Calculated properties

| crystal | space group | method | result |
|---|---|---|---|
| Al$_{6}$CuAg$_{3}$ | P$\bar{3}$m1 | r2SCAN | volume of the conventional unit cell 157.5 Å³; number of atoms in the cell 10; volume per atom 15.75 Å³ |
| Ba$_{7}$H$_{12}$I$_{2}$ | P$\bar{6}$ | r2SCAN | unit cell volume (21 atoms) 447.1 Å³; volume per atom 21.29 Å³ |
| W$_{2}$CuHoO$_{8}$ | P2/c | r2SCAN | unit cell volume (24 atoms) 289.2 Å³ |
| BaInP | Pnma | r2SCAN | volume of the unit cell (12 atoms) 364.1 Å³ |
| AlNaP$_{2}$S$_{6}$ | Fdd2 | r²SCAN+rVV10 | cell volume 1809 Å³; number of atoms in the cell 80; volume per atom 22.61 Å³ |
| Fe2MnGa | Fm-3m | AM05 | unit cell volume 175.8 Å³; number of atoms in the cell 16 |
| Si4GeC3 | P-43m | PBE | cell volume V 102.8 Å³; number of formula units Z 1; volume per atom 12.85 Å³ |
| dinickel phosphide | P$\bar{6}$2m | PW91 | volume of the unit cell (9 atoms) 101.4 Å³ |
| CuCN2 | R-3m | PBEsol | conventional cell volume (hexagonal axes, 12 atoms) 118.2 Å³ |
| Al$_{2}$YLuO$_{6}$ | P4/mmm | MACE-MPA-0 (machine-learned potential) | unit cell volume 100.0 Å³; number of atoms in the cell 10 |
| PbSnLi$_{2}$Se$_{3}$ | Cm | optB88-vdW | unit cell volume 362.5 Å³; number of atoms in the cell 14 |
| Ti$_{3}$Nb$_{2}$S$_{2}$Se$_{8}$ | P3m1 | rev-vdW-DF2 | cell volume V 314.4 Å³; number of formula units Z 1; volume per atom 20.96 Å³ |
| Al$_{4}$AgCu$_{3}$Pt$_{2}$Rh$_{2}$Ti$_{4}$ | I$\bar{4}$2m | r2SCAN | unit cell volume (32 atoms) 460.6 Å³ |
| YAsO3 | Pnma | r2SCAN | unit-cell volume 276.6 Å³; number of formula units Z 4 |
| PtIn | P63/mmc | revTPSS | unit cell volume 79.68 Å³; number of formula units Z 2 |
| TaAu$_{2}$F$_{3}$ | P2$_{1}$/m | r2SCAN | volume of the conventional unit cell 1024 Å³; number of formula units Z 10 |
| TiGe2O6 | P-31m | r2SCAN | cell volume (Z = 1) 86.19 Å³ |
| TiCaSrO$_{4}$ | Cmcm | r2SCAN | cell volume (28 atoms) 426.4 Å³; volume per atom 15.23 Å³ |
| Zr$_{2}$LaNaO$_{6}$ | R3 | r²SCAN+rVV10 | cell volume V (hexagonal axes, Z = 3) 403.8 Å³; volume per atom 13.46 Å³ |
| Ga2NP | Pmn21 | WC | cell volume V 125.6 Å³; number of formula units Z 2 |
| Ga$_{2}$InP$_{3}$ | Pmm2 | GFN1-xTB (tight binding) | cell volume (Z = 2) 281.0 Å³ |
| SnGe$_{7}$C$_{4}$ | P3m1 | PET-MAD-S 1.6 (machine-learned potential) | conventional cell volume (12 atoms) 190.5 Å³ |
| titanium orthosilicate | F$\bar{4}$3m | SevenNet-l3i5 (machine-learned potential) | unit cell volume 503.8 Å³; number of formula units Z 4 |
| Mg$_{2}$NaCsAs$_{2}$ | P4mm | PBEsol | volume of the conventional unit cell (6 atoms) 169.8 Å³; volume per atom 28.31 Å³ |
| Re$_{5}$Ta$_{2}$ | C2/m | r2SCAN | unit cell volume 217.9 Å³; number of atoms in the cell 14 |
| Rh2ZnAl | Fm-3m | vdW-DF-cx | cell volume (16 atoms) 212.8 Å³; volume per atom 13.30 Å³ |
| SnPd$_{5}$Mg$_{4}$ | P4/mmm | r2SCAN | unit cell volume 162.3 Å³; number of atoms in the cell 10 |
| Th$_{2}$GdSi$_{6}$ | P6/mmm | r2SCAN | cell volume V 181.2 Å³; number of atoms in the cell 9 |
| Ga$_{3}$AlPt$_{4}$Mg$_{2}$ | C2 | r2SCAN | conventional cell volume 666.8 Å³; number of formula units Z 4 |
| CaFeOS | Cmc21 | PBEsol | unit cell volume 252.9 Å³; number of atoms in the cell 16 |
| LaRuSiH | P4/nmm | r2SCAN | cell volume 136.4 Å³; number of formula units Z 2 |
| LaAu | Pnma | SevenNet-l3i5 (machine-learned potential) | unit cell volume (Z = 4) 224.8 Å³ |